First-principles data

Within r²SCAN+rVV10, Rb2AuSb (space group Cmcm) is found to have an Au–Sb nearest-neighbor distance of 2.66 Å and a Rb–Au nearest-neighbor distance of 3.60 Å.
Within r2SCAN, CeGdCu2O2Se2 (space group P4mm) is found to have a Gd–O nearest-neighbor distance of 2.28 Å, a Ce–O nearest-neighbor distance of 2.34 Å and a Cu–Se nearest-neighbor distance of 2.50 Å.